{"compound": "Ca2ZnP2", "space_group": "Cmc21, #36", "method": "HSE06+SOC", "undoped Seebeck coefficient at 900 K [μV/K]": -315}
{"compound": "SrTiIrO6", "space_group": "P312, #149", "method": "r²SCAN and HSE06", "square of the largest thickness-shear coupling factor k [%]": 1.8, "max. e31,f (clamped film) [C/m2]": 0.84, "highest piezoelectric harvester figure of merit [GPa]": 2.2}